{"compound": "SrTe(100)/Sr4As2O(001) heterojunction, coincidence cell 2", "method": "r2SCAN+rVV10 with HSE06 band edges", "valence band offset (SrTe relative to Sr4As2O) [eV]": -0.659, "conduction band offset (SrTe relative to Sr4As2O) [eV]": -0.209}
{"compound": "Cr5SnSe8", "space_group": "Cm, monoclinic", "method": "r²SCAN", "minimum chromium–selenium bond distance d_min [Å]": 2.48, "minimum tin–selenium bond distance d_min [Å]": 2.85}
{"compound": "MgMo2O7", "space_group": "Pa-3", "method": "HSE", "calculated minimum direct band gap [eV]": 5.13}
{"compound": "YCo10Al2", "space_group": "Immm, orthorhombic", "method": "r²SCAN", "shear modulus μ [GPa]": 59, "Young's modulus [GPa]": 157}